Computed values

Compound	Space group	Functional	Result
RbN2H6Te	C2/c, no. 15	r2SCAN+rVV10	cell volume (40 atoms) 547.2 Å³
AlGeN2	P6_3/mmc, no. 194	PBEsol	cell volume V (Z = 2) 88.29 Å³
TaSi5C6	P3m1, no. 156	PET-OMat-S (machine-learned potential)	unit cell volume 133.3 Å³; number of atoms in the cell 12; volume per atom 11.11 Å³
β-alumina-type Al11CuO17	-	r2SCAN	unit cell volume 601.5 Å³; number of atoms in the cell 58; volume per atom 10.37 Å³
ZnHgMg2SeS3	Cm, no. 8	HSEsol	unit cell volume 366.1 Å³; number of formula units Z 2; volume per atom 22.88 Å³
NiHoO3 perovskite	Pnma, no. 62	r2SCAN+U	unit cell volume 209.4 Å³; number of formula units Z 4; volume per atom 10.47 Å³
CsCl-type RuSc	-	r2SCAN	volume of the conventional unit cell 32.56 Å³; number of formula units Z 1
PbCs2F6	P-3m1, no. 164	PET-MAD-S 1.6 (machine-learned potential)	unit-cell volume (9 atoms) 178.8 Å³